La₂PbSb [Cmcm] / r2SCAN+rVV10 / volume of the conventional unit cell (Z = 4): 545.9 Å³
L21 MnNi₂Ge / PBEsol / unit-cell volume (16 atoms): 186.7 Å³
Pd₅Au₂Zn₂ [C2/m] / PBEsol / unit cell volume (18 atoms): 266.2 Å³
CoNiB2 [Pmc21] / HSE06 / unit cell volume: 61.18 Å³ / number of formula units Z: 2
Ba₃SrNb₂O₉ [P3̄m1] / LDA / cell volume V (Z = 1): 224.5 Å³ / volume per atom: 14.96 Å³
RbMg₄As₂P [P4/mmm] / r2SCAN+rVV10 / cell volume V (Z = 1): 199.8 Å³ / volume per atom: 24.98 Å³
Mn₄Rh₃Te₄ [I4̄2m] / r2SCAN+rVV10 / unit cell volume (22 atoms): 442.0 Å³ / volume per atom: 20.09 Å³
tungsten trisulfide [P4/nmm] / PET-OMAD-S (machine-learned potential) (remark: doubtful: it relaxed to a cell whose proportions differ from the given one's by over 8%) / conventional cell volume (Z = 2): 227.5 Å³
Ag₂HgGeSe₂Te₂ [Fmm2] / r²SCAN / unit cell volume: 941.8 Å³ / number of atoms in the cell: 32
GaGeO₃ [P3̄1m] / r²SCAN / unit cell volume (Z = 2): 124.3 Å³
NaCl-type scandium antimonide / PBEsol / unit-cell volume (Z = 4): 194.8 Å³
YPtP2 [I-4m2] / PBEsol / conventional cell volume: 145.0 Å³ / number of atoms in the cell: 8